Compound; Symmetry; Functional; Result
Sc2NiRh; Fm-3m; r2SCAN; "elastic shear modulus 41.7 GPa; Young's modulus 113 GPa; Poisson's ratio 0.36; crystallographic density D_x 6.47 g/cm³; bulk modulus under hydrostatic loading 132 GPa; universal anisotropy index A^U 0.59"
Ti8Mo2Rh; C2/m; r2SCAN; theoretical bandgap 0.00 eV